An Ag interstitial (Ag_i) in chalcopyrite AgGaSe2 (I-42d, no. 122) (at the chemical potential limit most favorable to the defect) was studied in r2SCAN with HSE06 band edges, where its ΔHf (EF = E_VBM + Eg/2) equals 1.04 eV.
NbCu2Al (P4/mmm, no. 123) was studied in r²SCAN (remark: without LO-TO splitting), where its highest optical phonon frequency at Γ equals 298 cm⁻¹.
Within GFN1-xTB (tight binding), InGa3P3Sb (R3m, no. 160) (+1% equibiaxial strain in (0001)) is found to have a lowest Γ-point phonon frequency excluding acoustic modes (imaginary reported as negative) of 34.01 cm⁻¹.
NiPtIrO6 (P-31c, no. 163) was studied in r2SCAN+U, where its EFG asymmetry parameter η at the Ni site equals 0.00, its Vzz at the O nucleus equals -9.75 ×10²¹ V/m² and its EFG asymmetry parameter η at the O site equals 0.41.
Within r²SCAN, Sc3CoB7 (Cmcm, no. 63) is found to have a closest B–B contact distance of 1.72 Å, a Co–B nearest-neighbor distance of 2.17 Å and a Sc–B nearest-neighbor distance of 2.46 Å.
Within r²SCAN, ScPt6Sb (P4/mmm) is found to have a L* (CIELAB colour) of 81, a redness (a*) of -1, a CIELAB b* of -2 and a chroma C* of 2.
Na2TlGaF6 (R3, no. 146) was studied in r²SCAN, where its energy above hull (E_hull) equals 60 meV/atom, its cohesion energy equals 4.00 eV per atom, its ρ equals 4.86 g/cc and its formation energy per atom including spin-orbit coupling equals -2.743 eV per atom.
La3AsS2 (Immm, no. 71) was studied in r2SCAN+rVV10, where its interband contribution to ε2 at 0.5 eV equals 5.2, its interband contribution to ε2 at 0.75 eV equals 1.4, its interband contribution to ε2 at 1 eV equals 0.81, its interband contribution to ε2 at 1.25 eV equals 0.71, its interband contribution to ε2 at 1.5 eV equals 0.63 and its interband contribution to ε2 at 2 eV equals 1.2.
Within r²SCAN, CoGe13Si17P (P1, no. 1) is found to have a largest spin magnetic moment in an atom-centered sphere of 1.36 μB.
Li4Ba3Bi4 (Immm, no. 71) was studied in r2SCAN+rVV10, where its ρλ product along the least favorable axis equals 463 ×10⁻¹⁶ Ω m².
Within r²SCAN, SrTaO3(SO4) (R-3m) is found to have a formation energy of -2.25 eV per atom.
Mg2Cu6C (Fm-3m) was studied in rev-vdW-DF2 (remark: doubtful), where its density of states N(E) averaged over approximately EF ± 0.2 eV equals 0.345 states/eV per atom.
Within r²SCAN, SrZnOTe (Cmc21, no. 36) is found to have a cell volume per atom of 23.7 Å³/atom.
Within r2SCAN+U, BiCoO(PO4) (P21/c, no. 14) (temperature: 600 K) is found to have a frequency at 50% cumulative lattice thermal conductivity of 45 cm⁻¹ and a frequency at 90% cumulative lattice thermal conductivity of 254 cm⁻¹.
Hf2FeIr3 (Cmmm) was studied in PBEsol+DMFT, where its long-time d-shell moment in the paramagnet (maximum over sites) equals 1.866 μB and its largest instantaneous d-shell magnetic moment equals 2.342 μB.
Within r²SCAN, Fe2ZrSi (Fm-3m) is found to have a DOS effective mass md* of the conduction band of 7.9 m₀, a Nc at 300 K of 5.6e+20 cm⁻³, an energy difference between the first and second conduction bands of 0.00 eV, an effective hole mass of 0.70 m₀, a hole density-of-states effective mass of 1.5 m₀ and a valence band effective density of states Nv at 300 K of 4.5e+19 cm⁻³.